Sn2GeSiO8 [Imm2, No. 44]
functional: MACE-MPA-0+D3(BJ) (machine-learned potential)
cell volume V (24 atoms): 253.0 Å³

cadmium manganese telluride CdMnTe2 [Cm, No. 8]
functional: SevenNet-l3i5 (machine-learned potential)
cell volume V: 273.2 Å³
number of atoms in the cell: 8
volume per atom: 34.15 Å³

FeAs2 (iron diarsenide) [Pnnm, No. 58]
functional: PET-OMAD-S (machine-learned potential)
cell volume V: 88.61 Å³
number of formula units Z: 2

Al6ScBN8 [P3m1, No. 156]
functional: r²SCAN
cell volume V (Z = 1): 165.7 Å³
volume per atom: 10.35 Å³

titanium tungsten silicide TiWSi4 [F222, No. 22]
functional: PET-OMAD-S (machine-learned potential)
cell volume V (Z = 4): 324.3 Å³

calcite-type aluminium orthoborate
functional: r²SCAN+rVV10
cell volume V (hexagonal axes): 236.1 Å³
number of atoms in the cell: 30

LiCaZnF6 [P312]
functional: mBEEF
cell volume V: 112.4 Å³
number of formula units Z: 1
volume per atom: 12.49 Å³

Ca2Ti2SO5 [Fmm2]
functional: r²SCAN
cell volume V (Z = 4): 559.5 Å³

NaKSbAsF10 [P-1, No. 2]
functional: r²SCAN+rVV10
cell volume V: 429.8 Å³
number of atoms in the cell: 28

YAlSn intermetallic [P-6m2, No. 187]
functional: SCAN
cell volume V: 70.88 Å³
number of atoms in the cell: 3

Au2AgPd5In2 intermetallic [Pm, No. 6]
functional: PBEsol
cell volume V: 164.5 Å³
number of atoms in the cell: 10

Co4ScYGe2Si2 [P4/mmm, No. 123]
functional: r²SCAN
cell volume V: 144.6 Å³
number of formula units Z: 1

ordered W0.5Mo1.5Nb [Cmmm, No. 65]
functional: r²SCAN
cell volume V (12 atoms): 196.4 Å³

Cd6SSe5 [Cm, No. 8]
functional: Stillinger-Weber (force field)
cell volume V: 652.6 Å³
number of atoms in the cell: 24
volume per atom: 27.19 Å³

Rh [Fm-3m]
functional: MS2
cell volume V: 54.59 Å³
number of atoms in the cell: 4
volume per atom: 13.65 Å³

Y5Sn3 [P63/mcm]
functional: PET-OMat (a learned potential that was trained on PBE), at its own relaxed structure and not DFT's
cell volume V: 457.4 Å³
number of formula units Z: 2

PbClBr [Pnma]
functional: PBEsol
cell volume V: 319.3 Å³
number of atoms in the cell: 12

Sc5Co4Cu [P4/mmm]
functional: SG4
cell volume V (10 atoms): 150.4 Å³

magnesium platinum arsenide MgPtAs2 [R3m, No. 160]
functional: PET-OMat-S (machine-learned potential)
cell volume V (hexagonal axes): 293.8 Å³
number of formula units Z: 3

CsLuS2 [P63/mmc]
functional: HSE06
cell volume V: 223.7 Å³
number of formula units Z: 2
volume per atom: 27.96 Å³

tetragonal lead(II) titanate
functional: PET-OMat-S (machine-learned potential)
cell volume V: 70.16 Å³
number of formula units Z: 1
volume per atom: 14.03 Å³

barium molybdenum oxide Ba3Mo2O9 [R-3c, No. 167]
functional: r²SCAN
cell volume V (hexagonal axes, 84 atoms): 1238 Å³

rubidium bismuth gold oxide Rb2BiAuO4 [P-1, No. 2]
functional: r²SCAN
cell volume V: 350.7 Å³
number of atoms in the cell: 16
volume per atom: 21.92 Å³

CdCu2GeO4 [P2/c, No. 13]
functional: r²SCAN
cell volume V: 197.1 Å³
number of atoms in the cell: 16

LaBi2 [Cmce]
functional: PBEsol
cell volume V (Z = 8): 762.5 Å³
volume per atom: 31.77 Å³

Ba2PdIn3 intermetallic [Cm, No. 8]
functional: r²SCAN
cell volume V (Z = 2): 372.2 Å³
volume per atom: 31.02 Å³

Au3In2GaO6 [C2/m]
functional: SevenNet-l3i5 (machine-learned potential)
cell volume V (Z = 2): 345.5 Å³

TiCu4Al3 intermetallic [P4/mmm, No. 123]
functional: PBEsol
cell volume V: 105.4 Å³
number of formula units Z: 1
volume per atom: 13.18 Å³

MoSnO4F2 [Pmmm, No. 47]
functional: PBE
cell volume V: 124.8 Å³
number of atoms in the cell: 8

Sr2IrPtCN [F222]
functional: LDA
cell volume V: 881.0 Å³
number of formula units Z: 8

ordered Si1.5Ge0.5C [Cmc21, No. 36]
functional: PBE
cell volume V: 323.8 Å³
number of atoms in the cell: 24
volume per atom: 13.49 Å³

hafnium tin oxide HfSn4O10 [Pmma, No. 51]
functional: r²SCAN
cell volume V: 731.4 Å³
number of formula units Z: 4